Calculated properties

| Crystal | Symmetry | Theory | Result |
|---|---|---|---|
| C16H16O14U | P-1, triclinic | r²SCAN+rVV10 | mean Bader charge (U) 3.09 e; mean Bader charge (H) 0.44 e; mean Bader charge (C) 0.41 e; mean Bader charge (O) -1.19 e |
| ordered Na0.75Li0.25I | Cmmm, orthorhombic | r²SCAN+rVV10 | mean Bader charge (Na) 0.86 e; mean Bader charge (Li) 0.92 e; mean Bader charge (I) -0.88 e |